Simulation summary

With r2SCAN+rVV10, we obtain for I3 Rh1 in P-1, No. 2 a total spin moment per formula unit of 0.00 μB.
Calculations on Sr4Ta3VO12 in C2/m with r2SCAN meta-GGA yield a total spin moment per formula unit of 2.0 μB.
With GGA-PBEsol, we obtain for Ca1 Na1 Nb1 O6 Ti1 in R3, No. 146 a total spin moment per formula unit of 0.00 μB.
Calculations on Fe1 Na1 O6 Pb2 in R3, No. 146 with r2SCAN+rVV10 (remark: another spin order may be lower) yield a total spin moment per formula unit of 3.00 μB.
With r2SCAN meta-GGA, we obtain for Co1 Ni1 Si2 W2 in Cmcm, No. 63 a total spin moment per formula unit of 0.00 μB.
With r2SCAN+rVV10, we obtain for Cu1 Pr1 S2 in P21/c, No. 14 (remark: 4f moments left out) a total spin moment per formula unit of 0.00 μB.
With r2SCAN meta-GGA, we obtain for B1 Nb2 Ru6 in Fm-3m, No. 225 a total spin moment per formula unit of 0.00 μB.
With r2SCAN meta-GGA, we obtain for TiNb3N4 in Pm-3m a total spin moment per formula unit of 0.00 μB.
Calculations on PuSbTe in P4/nmm with r2SCAN meta-GGA yield a total spin moment per formula unit of 0.00 μB.
With r2SCAN meta-GGA, we obtain for rock-salt CrN in Fm-3m, No. 225 (remark: not the ground state) a total spin moment per formula unit of 2.93 μB.
Calculations on alpha-SrSiO3 in C2/c, No. 15 with r2SCAN0 yield a total spin moment per formula unit of 0.00 μB.
With r2SCAN meta-GGA, we obtain for FeGa5 in I4/mcm a total spin moment per formula unit of 1.59 μB.
Calculations on H1 N1 Zr2 in P3m1, No. 156 with GGA-PBE yield a total spin moment per formula unit of 0.00 μB.
With HSE06 hybrid DFT, we obtain for Ca1 Ge1 Sr1 in Pnma, No. 62 a total spin moment per formula unit of 0.00 μB.
Calculations on Y2InGe2 in P4/mbm with r2SCAN meta-GGA yield a total spin moment per formula unit of 0.00 μB.
With GGA-PBEsol, we obtain for K2 Nb1 O6 V1 in C2/m, No. 12 a total spin moment per formula unit of 0.00 μB.
With r2SCAN+rVV10+SOC, we obtain for O6 Pt2 Ru1 in P-31m, No. 162 (remark: another spin order may be lower) a total spin moment per formula unit of 1.98 μB.
With GGA-PBE, we obtain for C15 ScCo2 a total spin moment per formula unit of 1.76 μB.
With DFT-LDA, we obtain for Mn2Ag2AsS6 in C2/m (remark: not the ground state) a total spin moment per formula unit of 4.43 μB.
With r2SCAN meta-GGA, we obtain for Na1 S2 Zr1 in R-3m, No. 166 a total spin moment per formula unit of 0.00 μB.
With r2SCAN meta-GGA, we obtain for CoNi4Be8 in I-42m a total spin moment per formula unit of 0.00 μB.
Calculations on B1 Cl3 H4 Li4 in Cc, No. 9 with GGA-PBEsol yield a total spin moment per formula unit of 0.00 μB.
With r2SCAN meta-GGA, we obtain for B2 Mg1 N2 in P63/mmc, No. 194 a total spin moment per formula unit of 0.00 μB.
With r2SCAN meta-GGA, we obtain for B1 Hf3 N2 in P-3m1, No. 164 a total spin moment per formula unit of 0.00 μB.
Calculations on Co1 Li1 Mn2 S4 in I-42m, No. 121 with r2SCAN meta-GGA yield a total spin moment per formula unit of 6.0 μB.
Calculations on Co5 Ni1 Ti6 in Immm, No. 71 with GGA-PBEsol (remark: another spin order may be lower) yield a total spin moment per formula unit of 2.51 μB.
With revTPSS, we obtain for Mn2Mo3O8 in P63mc a total spin moment per formula unit of 0.00 μB.
Calculations on Br3 Mo1 O1 in P21/c, No. 14 with r2SCAN+U+rVV10 (remark: the magnetic order is undecided) yield a total spin moment per formula unit of 0.00 μB.
With r2SCAN meta-GGA, we obtain for Ag1 Pb2 in I4/mcm, No. 140 a total spin moment per formula unit of 0.00 μB.
With r2SCAN+rVV10, we obtain for Ag1 Ba1 In1 Sn2 in I-4m2, No. 119 a total spin moment per formula unit of 0.00 μB.
With AM05, we obtain for AgCuF3 in Pnma a total spin moment per formula unit of 0.05 μB.
With DFT-LDA, we obtain for Co1 Fe1 in Pm-3m, No. 221 a total spin moment per formula unit of 4.37 μB.